At the r2SCAN+rVV10 level, La8As3PS4 (#166) shows a mean Bader charge (La) of 1.64 e, a mean Bader charge (As) of -1.76 e, a mean Bader charge (P) of -1.84 e and a mean Bader charge (S) of -1.50 e.
At the r2SCAN level, ordered SrPd2In0.5Ga1.5 (#115) shows a mean Bader charge (Sr) of 1.42 e, a mean Bader charge (Pd) of -0.91 e, a mean Bader charge (In) of 0.28 e and a mean Bader charge (Ga) of 0.17 e.
According to r2SCAN, Na4Cr3NpS8 (#166) has a mean Bader charge (Na) of 0.86 e, a mean Bader charge (Cr) of 1.40 e, a mean Bader charge (Np) of 1.90 e and a mean Bader charge (S) of -1.19 e.
According to r2SCAN, Hf5Zn4Al (P4/mmm) has a mean Bader charge (Hf) of 0.97 e, a mean Bader charge (Zn) of -1.03 e and a mean Bader charge (Al) of -0.76 e.
At the r2SCAN level, La2Sc4Ge3O2 (#139) shows a mean Bader charge (La) of 1.36 e, a mean Bader charge (Sc) of 1.61 e, a mean Bader charge (Ge) of -2.08 e and a mean Bader charge (O) of -1.47 e.
According to r2SCAN, Sc2Fe3Si5 (#128) has a mean Bader charge (Sc) of 1.55 e, a mean Bader charge (Fe) of -0.55 e and a mean Bader charge (Si) of -0.29 e.
According to r2SCAN, Ti3Nb13 (#38) has a mean Bader charge (Ti) of 0.82 e and a mean Bader charge (Nb) of -0.19 e.
At the r2SCAN+rVV10 level, Li3ScI6 (#5) shows a mean Bader charge (Li) of 0.91 e, a mean Bader charge (Sc) of 1.82 e and a mean Bader charge (I) of -0.76 e.
According to r2SCAN, Y2Ag3Zn (Pmm2) has a mean Bader charge (Y) of 1.66 e, a mean Bader charge (Ag) of -0.93 e and a mean Bader charge (Zn) of -0.53 e.
According to r2SCAN, Ba2(O2)F2 (#14) has a mean Bader charge (Ba) of 1.65 e, a mean Bader charge (O) of -0.80 e and a mean Bader charge (F) of -0.85 e.
According to r2SCAN+rVV10, C24H38N2O4 (P-1) has a mean Bader charge (C) of 0.17 e, a mean Bader charge (H) of 0.09 e, a mean Bader charge (O) of -1.28 e and a mean Bader charge (N) of -1.13 e.
At the r2SCAN+rVV10 level, C16H13NO5S2Se (#4) shows a mean Bader charge (C) of 0.07 e, a mean Bader charge (H) of 0.13 e, a mean Bader charge (O) of -1.35 e, a mean Bader charge (N) of -1.32 e, a mean Bader charge (Se) of 0.73 e and a mean Bader charge (S) of 2.26 e.
At the r2SCAN level, Sr3Sc2Si3O12 (Ia-3d) shows a mean Bader charge (Sr) of 1.62 e, a mean Bader charge (Sc) of 2.15 e, a mean Bader charge (Si) of 3.30 e and a mean Bader charge (O) of -1.59 e.
According to r2SCAN+rVV10, MnIrO6 (#5) has a mean Bader charge (Mn) of 2.01 e, a mean Bader charge (Ir) of 2.46 e and a mean Bader charge (O) of -0.74 e.
According to r2SCAN, Ta2Ru5B2P (#127) has a mean Bader charge (Ta) of 1.42 e, a mean Bader charge (Ru) of -0.38 e, a mean Bader charge (B) of -0.32 e and a mean Bader charge (P) of -0.28 e.
According to r2SCAN+U, Rb3PuBr6 (#14) has a mean Bader charge (Rb) of 0.86 e, a mean Bader charge (Pu) of 1.96 e and a mean Bader charge (Br) of -0.76 e.
At the r2SCAN+rVV10 level, CsCe2US8 (#2) shows a mean Bader charge (Cs) of 0.83 e, a mean Bader charge (Ce) of 1.96 e, a mean Bader charge (U) of 2.14 e and a mean Bader charge (S) of -0.86 e.
According to r2SCAN, Tl3Mg2US6 (C2/m) has a mean Bader charge (Tl) of 0.61 e, a mean Bader charge (Mg) of 1.71 e, a mean Bader charge (U) of 2.18 e and a mean Bader charge (S) of -1.24 e.
According to r2SCAN, KNaCaMg5Si8O22F2 (#5) has a mean Bader charge (K) of 0.89 e, a mean Bader charge (Na) of 0.90 e, a mean Bader charge (Ca) of 1.64 e, a mean Bader charge (Mg) of 1.77 e, a mean Bader charge (Si) of 3.33 e and a mean Bader charge (O) of -1.69 e.
At the r2SCAN+rVV10 level, ordered CeTe0.5Se1.5 (#28) shows a mean Bader charge (Ce) of 1.77 e, a mean Bader charge (Te) of -0.34 e and a mean Bader charge (Se) of -1.07 e.
At the r2SCAN level, InMo2O7F (#13) shows a mean Bader charge (In) of 2.18 e, a mean Bader charge (Mo) of 2.82 e, a mean Bader charge (O) of -1.01 e and a mean Bader charge (F) of -0.76 e.
At the r2SCAN level, MgTiNi2Sb2 (#122) shows a mean Bader charge (Mg) of 1.62 e, a mean Bader charge (Ti) of 1.41 e, a mean Bader charge (Ni) of -0.90 e and a mean Bader charge (Sb) of -0.61 e.
According to r2SCAN+rVV10, In4Se3S2 (#12) has a mean Bader charge (In) of 1.13 e, a mean Bader charge (Se) of -0.87 e and a mean Bader charge (S) of -0.95 e.
At the r2SCAN level, EuSi (#63) shows a mean Bader charge (Eu) of 1.18 e and a mean Bader charge (Si) of -1.18 e.